Computed values

[r2SCAN meta-GGA] La2AuGa7 [P4mm, No. 99]: n(Ga 4s) per atom summed over filled states = 1.0, mean energy of the filled gallium 4s states measured from the Fermi level = -6.85 eV, n(Ga 4p) per atom summed over filled states = 2.1, mean energy of the filled gallium 4p states measured from the Fermi level = -3.69 eV